According to HSE06, orthorhombic BaSrO4 [No. 65] has a volume of the unit cell of 184.4 Å³ and a number of formula units Z of 2.
According to r²SCAN+SOC, triclinic Al7P4Sb2As [No. 1] has a conventional cell volume (Z = 1) of 323.4 Å³.